Computed values

Task: estimate the r2SCAN with HSE06 band edges result for Mg(Sc) in 2H-copper scandium oxide (P6₃/mmc, No. 194) (in the growth that favours it most) (remark: further charges may be stable).
Answer: defect formation energy at the valence band maximum (q = -1) 1.18 eV

Task: estimate the r2SCAN+rVV10 result for CeYSbI₂ (P3m1, No. 156).
Answer: ΔHf -1.5 eV per atom